Measured properties

In the laboratory, NbN0.835 (prepared by powder nitridation) shows a Sommerfeld coefficient of 3.01 mJ/(mol K²).
In the laboratory, CeRu2Si2 (tetragonal) shows a Sommerfeld coefficient of 350 mJ/(mol K²).